tetragonal Cr3CaNa4O12 in No. 122 by r2SCAN => conventional cell volume (Z = 4) 1077 Å³, volume per atom 13.46 Å³
LaHg2Bi in P4/mmm by r2SCAN => volume of the conventional unit cell 113.9 Å³, number of atoms in the cell 4